First-principles data

monoclinic CoAu₂InO₆ (C2/c) by HSE06 -> computed E_gap 2.57 eV
monoclinic CaIn₂F₈ (C2/m) by r2SCAN+rVV10 -> bulk modulus K 69 GPa
tetragonal V₂Pt₉Ag (P4/mmm) by r²SCAN -> largest magnetic moment from the spin density integrated over an atomic sphere 1.33 Bohr magnetons
Ni3VO5 (P21/m) by r2SCAN+U -> ρ_calc 5.69 g/cc, energy relative to the most stable decomposition products 18 meV per atom
solid solution of zinc in nickel at a temperature of 700 K by r²SCAN -> Gibbs free energy of grain boundary segregation -0.209 eV, most negative segregation energy -0.260 eV, solute misfit volume 1.908 Å3
hexagonal Ca₃SbBO₃ (P6₃/mmc), nitrogen dopant on an oxygen site (NO) by r2SCAN with HSE06 band edges (remark: further charges may be stable) -> ZPL position for electron capture by a center of charge 0 2.31 eV, structural relaxation energy after a defect of charge 0 captures an electron 0.74 eV, ⟨ħω⟩ (e⁻ capture, initial q = 0) 69 meV, lower bound to the Huang-Rhys S factor for electron capture at a centre in charge state 0 10.8, classical barrier for electron capture by multiphonon emission at a center of charge 0 0.82 eV, luminescence band maximum for radiative capture of an electron by the defect with charge 0 1.56 eV
orthorhombic Cu₂MoO₄ (Fddd), n-type carriers by r2SCAN with spin–orbit coupling -> maximum power factor per unit relaxation time (PF/τ) at 300 K 14 ×10¹⁰ W/(m K² s), maximum power factor per unit relaxation time (PF/τ) at 600 K 25 ×10¹⁰ W/(m K² s), maximum power factor per unit relaxation time (PF/τ) at 900 K 27 ×10¹⁰ W/(m K² s)
RuBiSb (P21/c), 99Ru Mössbauer spectrum by r²SCAN -> isomeric shift of ruthenium referred to Ru metal -0.62 mm/s, Mössbauer quadrupole coupling of ruthenium 1.03 mm/s, V_zz at the Ru nucleus 13.3 ×10²¹ V/m², electric field gradient asymmetry η at the ruthenium nucleus 0.72